Be2 Cu2 Ni1(110) surface (I4/mmm), non-spin-polarized by r2SCAN → surface energy 2.06 J m-2
Ni1 Si1 Zr1(001) surface (P4/nmm), 6.3 Å slab by PBEsol+DMFT → largest persistent d-electron local moment in the paramagnet 0.012 μB, instantaneous d-shell moment (maximum over sites) 0.995 μB, quasiparticle mass renormalization 1.071